Computed values

With r2SCAN meta-GGA, we obtain for Be7NbO9F (space group P2) a crystallographic density Dx of 3.48 g cm⁻³, an E_hull (compound itself excluded from the hull) of 31 meV atom⁻¹ and an E_coh of 6.28 eV atom⁻¹.
Calculations on TiGe2N4 (space group R-3) with r2SCAN meta-GGA yield a formation energy of -0.59 eV atom⁻¹.
Calculations on a S dopant on a F site in elpasolite Cs2NaYF6 (space group Fm-3m) (8.33% S) with DFT (PBE) yield a total magnetization of the cell of 0.999 Bohr magnetons and a maximum site-projected spin moment of 0.512 Bohr magnetons.
With DD-r2SCANH with spin-orbit coupling, we obtain for SrCaSiO4 (space group P2_1/c) a lowest direct band-to-band transition energy minus band gap in DD-r2SCANH of 0.00 eV.